At the DFT (PBEsol) level, ScCuS2 in P3m1, trigonal shows a unit cell volume (4 atoms) of 70.04 Å³.
According to PET-OMAD-S (machine-learned potential), CaGaN in P4/nmm, tetragonal has a cell volume V of 93.11 Å³ and a number of formula units Z of 2.
At the DFT (PBEsol) level, Zn2InAl3O8 in R-3m, rhombohedral shows a cell volume V (hexagonal axes) of 431.6 Å³ and a number of atoms in the cell of 42.
At the PET-MAD-S 1.6 (machine-learned potential) level, FrLi3S2 in P-3m1, trigonal shows a volume of the conventional unit cell (Z = 1) of 200.5 Å³ and a volume per atom of 33.42 Å³.
According to DFT-LDA, ordered Ba0.5Ca0.5O in P63/mmc, hexagonal has a unit cell volume of 128.3 Å³ and a number of atoms in the cell of 8.
At the DFT (r2SCAN) level, BeCP2 in I-42d, tetragonal shows a volume of the conventional unit cell of 616.7 Å³ and a number of atoms in the cell of 32.
According to DFT (PBEsol), KTlInTiCl6 in R3, rhombohedral has a volume of the conventional unit cell (hexagonal axes, Z = 3) of 857.4 Å³ and a volume per atom of 28.58 Å³.
At the PET-OMat-S (machine-learned potential) level, W3Nb3Co7 in R3m, rhombohedral shows a unit cell volume (hexagonal axes) of 516.9 Å³ and a number of atoms in the cell of 39.